Computed values

| Compound | Space group | Functional | Stiffness coefficient c11 [GPa] | Stiffness coefficient c12 [GPa] | Stiffness coefficient c13 [GPa] | Stiffness coefficient c33 [GPa] | Stiffness coefficient c44 [GPa] | Stiffness coefficient c15 [GPa] |
|---|---|---|---|---|---|---|---|---|
| ZnCoTeO6 | P-31c | r2SCAN+U | 318 | 152 | 85.0 | 188 | 46.6 | -12.8 |